DFT results

Task: estimate the HSE06 + spin-orbit coupling result for electrons in AuAlTe2 (Ibam).
Answer: Seebeck coefficient at 600 K (doping 1e+18 per cm³) -402 μV/K, Seebeck coefficient at 600 K (doping 1e+19 per cm³) -212 μV/K and Seebeck coefficient at 600 K (doping 1e+20 per cm³) -72 μV/K

Task: estimate the r2SCAN meta-GGA result for orthorhombic LaPtCuAl₅ (Imm2).
Answer: states at the Fermi level 0.31 per eV per atom

Task: estimate the MACE-MPA-0 (a learned potential that was trained on PBE), at its own relaxed structure and not DFT's result for HoIr (Pm-3m).
Answer: formation energy -0.85 eV per atom
In experiments on it, the formation enthalpy is -161 kJ/mol, or -0.836 eV/atom (298 K, high temperature calorimetry).

Task: estimate the anisotropic Eliashberg theory in r2SCAN result for trigonal CaZnAlGe₂ (P3m1) (spin-orbit: if heavy).
Answer: superconducting temperature by anisotropic Eliashberg theory in r2SCAN, with any correction for spin-orbit coupling 0.2 K